Computed values

With r2SCAN, we obtain for La2RhSi [#11] a volume of the conventional unit cell (Z = 2) of 201.4 Å³ and a volume per atom of 25.18 Å³. Calculations on Mn7As8 [#225] with r2SCAN yield a volume of the conventional unit cell (Z = 4) of 1104 Å³. With r²SCAN+rVV10, we obtain for Pb6LaO7Br [#63] a volume of the conventional unit cell (60 atoms) of 1250 Å³ and a volume per atom of 20.83 Å³. Calculations on CdZnSe2 [#156] with Stillinger-Weber (force field) yield a volume of the conventional unit cell of 100.3 Å³, a number of formula units Z of 1 and a volume per atom of 25.08 Å³. Calculations on layered LiCoO2 [R-3m] with PBE+D3 yield a volume of the conventional unit cell (hexagonal axes) of 95.40 Å³ and a number of formula units Z of 3. Calculations on Nb6Ti7 [#166] with PET-OMat-S (machine-learned potential) yield a volume of the conventional unit cell (hexagonal axes, 39 atoms) of 690.8 Å³. Calculations on ordered Cd0.2Mg0.8S0.4Se0.6 [#160] with r²SCAN50 yield a volume of the conventional unit cell (hexagonal axes) of 746.4 Å³, a number of atoms in the cell of 30 and a volume per atom of 24.88 Å³. Calculations on digallium trisulfide [#167] with HSE06 yield a volume of the conventional unit cell (hexagonal axes) of 542.8 Å³ and a number of formula units Z of 6. Calculations on Fe3ZnC [Pm-3m] with PBE yield a volume of the conventional unit cell of 53.71 Å³ and a number of formula units Z of 1. Calculations on hexagonal lanthanum sesquioxide with r²SCAN+D3(BJ) yield a volume of the conventional unit cell (5 atoms) of 81.29 Å³. With PET-OMat-S (machine-learned potential), we obtain for ScFe5Sn2C2 [#139] (remark: not the ground state) a volume of the conventional unit cell (Z = 2) of 250.7 Å³. Calculations on RbK7ZnSn [#57] with r2SCAN yield a volume of the conventional unit cell of 2490 Å³ and a number of atoms in the cell of 40. Calculations on chlorine nitrate [#4] with vdW-DF3-opt2 yield a volume of the conventional unit cell (Z = 2) of 160.0 Å³. With r2SCAN, we obtain for Sn3Si2 [Imm2] a volume of the conventional unit cell of 572.8 Å³ and a number of formula units Z of 4. With PET-OMat-S (machine-learned potential), we obtain for Cd3Zn3S4Se2 [#8] a volume of the conventional unit cell of 579.1 Å³ and a number of atoms in the cell of 24. Calculations on Zn2BiI [#123] with TM yield a volume of the conventional unit cell (Z = 1) of 98.83 Å³. Calculations on Ag3Ga [#187] with GAM yield a volume of the conventional unit cell (4 atoms) of 73.91 Å³ and a volume per atom of 18.48 Å³. Calculations on rock-salt titanium(III) nitride [#225] with r²SCAN-L yield a volume of the conventional unit cell of 76.24 Å³ and a number of formula units Z of 4. Calculations on Eu2HI2F [P-4m2] with r²SCAN+rVV10 yield a volume of the conventional unit cell (6 atoms) of 151.3 Å³. With r2SCAN, we obtain for MgPdPtIn [#216] a volume of the conventional unit cell (16 atoms) of 265.6 Å³. Calculations on CoAu2InP7 [#11] with PBE yield a volume of the conventional unit cell of 407.7 Å³, a number of atoms in the cell of 22 and a volume per atom of 18.53 Å³. With PET-OMat-S (machine-learned potential), we obtain for PtNiSi2 [#31] a volume of the conventional unit cell (Z = 2) of 110.6 Å³. With PBEsol, we obtain for spinel nickel orthogermanate a volume of the conventional unit cell of 551.3 Å³ and a number of atoms in the cell of 56. With r2SCAN, we obtain for Hf13Mo3N16 [#221] a volume of the conventional unit cell of 727.0 Å³ and a number of atoms in the cell of 64. Calculations on Fe5Co4Pd [#83] with PBEsol yield a volume of the conventional unit cell of 114.8 Å³ and a number of formula units Z of 1. With r²SCAN+D4, we obtain for NaI [P63/mmc] a volume of the conventional unit cell (Z = 2) of 161.6 Å³ and a volume per atom of 40.39 Å³. Calculations on Sc2AlN3 [Immm] with PBEsol yield a volume of the conventional unit cell of 123.4 Å³ and a number of atoms in the cell of 12. With PBEsol, we obtain for LaYAl2O6 [#123] a volume of the conventional unit cell of 103.0 Å³ and a number of atoms in the cell of 10. Calculations on orthoferrite samarium ferrite with HSE06 yield a volume of the conventional unit cell of 232.2 Å³ and a number of formula units Z of 4. Calculations on rock-salt GaN [Fm-3m] with GFN1-xTB (tight binding) yield a volume of the conventional unit cell of 87.77 Å³ and a number of atoms in the cell of 8. With MACE-MPA-0 (machine-learned potential), we obtain for MoW2O9 [P-3m1] a volume of the conventional unit cell of 172.2 Å³, a number of formula units Z of 1 and a volume per atom of 14.35 Å³. Calculations on HgPtAs2 [#160] with PET-MAD-S 1.6 (machine-learned potential) yield a volume of the conventional unit cell (hexagonal axes, 12 atoms) of 293.4 Å³.